{"formula": "PtNO₂F₆", "sg": "No. 65", "case": "pressure: 3 GPa", "xc": "rVV10", "lowest zone-center optical phonon frequency (negative if imaginary) [cm^-1]": -42.53}
{"formula": "SiGeO₄", "sg": "No. 30", "xc": "r2SCAN meta-GGA", "lattice parameter a [Å]": 4.632, "unit-cell edge length b [Å]": 4.193, "cell parameter along the c axis [Å]": 5.176, "ρ [g/cm³]": 5.441, "nearest-neighbor distance averaged over all atoms [Å]": 1.779}
{"formula": "MgTe₂O₅", "sg": "No. 60", "xc": "r2SCAN meta-GGA", "single-crystal elastic constant C44 [GPa]": 36.6, "single-crystal elastic constant C55 [GPa]": 58.5, "single-crystal elastic constant C66 [GPa]": 40.8}
{"formula": "Mg₂SnGeO₆", "sg": "No. 146", "xc": "TM", "remark": "doubtful: the cell isn't fully relaxed", "hole effective mass (harmonic mean over directions) [m_0]": 1.853}
{"formula": "MgCu₂GeTe₄", "sg": "No. 121", "xc": "PET-OMAD-S (machine-learned potential)", "formation energy [eV atom⁻¹]": -0.22}
{"formula": "SrHfO₃/KTaO₃ heterojunction, pseudomorphic on KTaO₃(001)", "xc": "a dielectric-dependent hybrid + spin-orbit coupling", "remark": "this method failed a lab check: barrier for electrons", "CBO (KTaO₃ relative to SrHfO₃) [eV]": -2.366}
{"formula": "SrP₆N₁₂H₄", "sg": "No. 42", "xc": "r2SCAN shifted to the HSE06 gap", "n(0)": 1.88, "electronic contribution to the dielectric constant": 3.53, "589 nm refractive index": 1.91, "birefringence Δn at long wavelengths": 0.018, "Δn(589 nm)": 0.021, "νd": 50}
{"formula": "Na2SrSe2", "sg": "P-3m1", "xc": "r2SCAN meta-GGA", "average electron effective mass [m_0]": 0.25}
{"formula": "C₁₇H₁₆N₂", "sg": "No. 80", "xc": "r2SCAN+rVV10", "energy above the hull (EAH) [meV atom⁻¹]": 173, "cohesive energy per atom [eV atom⁻¹]": 5.09, "ρ [g/cm³]": 1.18}
{"formula": "SrPt₂As₂", "sg": "No. 129", "xc": "r2SCAN meta-GGA", "bare intraband plasma frequency ħω_p [eV]": 4.18, "minimum unscreened plasma energy over polarizations [eV]": 2.33, "LSPR quality factor −ε′/ε″ (λ = 633 nm)": 0.49, "fraction of incident sunlight absorbed by an opaque specimen [%]": 43, "visible light transmittance of a 10 nm film [%]": 42, "mean interband ε″ (800–2500 nm)": 28}
{"formula": "KRb₂BP₂", "sg": "No. 139", "xc": "DFT (PBEsol)", "average electron effective mass [m_0]": 0.44}
{"formula": "Ca₅YZn₆", "sg": "No. 65", "xc": "r2SCAN meta-GGA", "single-crystal elastic constant C44 [GPa]": 36.5, "single-crystal elastic constant C55 [GPa]": 36.6, "single-crystal elastic constant C66 [GPa]": 17.7}